First-principles data

Formula, Space group, Theory, Result
In2La2TeSe3, "Pm, #6", r²SCAN, volume of the conventional unit cell 222.9 Å³; number of formula units Z 1; volume per atom 27.86 Å³
NaKRbSb, "P63mc, #186", r²SCAN0, volume of the conventional unit cell 314.0 Å³; number of atoms in the cell 8
Hf3CdN4, "Pm-3m, #221", LDA, volume of the conventional unit cell 91.77 Å³; number of formula units Z 1
Sc4NI5, C2/m, r²SCAN+rVV10, volume of the conventional unit cell 544.0 Å³; number of formula units Z 2
Mg5AsP7, "Cm, #8", PBEsol, volume of the conventional unit cell (Z = 2) 476.9 Å³
Ga3CuPt4Ba2, "P-4m2, #115", r²SCAN, volume of the conventional unit cell 206.0 Å³; number of formula units Z 1
cubic diamond (carbon), -, HSE06, volume of the conventional unit cell (8 atoms) 44.56 Å³
TiW, Pmma, r²SCAN, volume of the conventional unit cell 195.0 Å³; number of atoms in the cell 12; volume per atom 16.25 Å³
Pd3PrO4, "Pm-3n, #223", r²SCAN, volume of the conventional unit cell (16 atoms) 204.6 Å³
Cu2Cd, "I4/mmm, #139", PBE, volume of the conventional unit cell 88.58 Å³; number of atoms in the cell 6
As2Te3 (diarsenic tritelluride), "Pnma, #62", PET-OMat-S+D3(BJ) (machine-learned potential), volume of the conventional unit cell 556.0 Å³; number of formula units Z 4
W2ThSiC, "Cmcm, #63", r²SCAN, volume of the conventional unit cell (Z = 4) 337.6 Å³
GaAs (gallium monoarsenide), -, SevenNet-0 (machine-learned potential), volume of the conventional unit cell 190.2 Å³; number of formula units Z 4
Ag2Mn, "C2/m, #12", PBEsol, volume of the conventional unit cell 189.8 Å³; number of formula units Z 4
Bi2Pd, "I4/mmm, #139", r²SCAN, volume of the conventional unit cell 151.4 Å³; number of atoms in the cell 6
Hf9Bi12Te16, "P-3, #147", r²SCAN+rVV10, volume of the conventional unit cell (37 atoms) 1207 Å³